Calculated properties

* PdPt9Zn2 in P4/mmm: r²SCAN (remark: metallic, and in good metals electrons carry most of the heat) bulk over shear modulus 3.23, longitudinal sound speed 4.29 km/s, transverse sound speed 2.01 km/s, mean sound speed 2.26 km/s, Debye temperature 273 K, minimum lattice thermal conductivity 0.76 W/(m K)
* Ti<sub>2</sub>NiRuSb<sub>2</sub> in I-42d, tetragonal: r²SCAN bulk over shear modulus 2.15, longitudinal sound speed 5.62 km/s, transverse sound speed 3.01 km/s, mean sound speed 3.36 km/s, Debye temperature 381 K, minimum lattice thermal conductivity 0.94 W/(m K)
* Mg<sub>6</sub>Sn<sub>2</sub>Si in Immm, orthorhombic: r²SCAN bulk over shear modulus 1.24, longitudinal sound speed 5.72 km/s, transverse sound speed 3.56 km/s, mean sound speed 3.93 km/s, Debye temperature 404 K, minimum lattice thermal conductivity 0.85 W/(m K)
* CsMn<sub>4</sub>Cl<sub>9</sub> in I4<sub>1</sub>/a, tetragonal: r²SCAN+U+rVV10 bulk over shear modulus 1.90, longitudinal sound speed 3.50 km/s, transverse sound speed 1.95 km/s, mean sound speed 2.17 km/s, Debye temperature 221 K, minimum lattice thermal conductivity 0.48 W/(m K)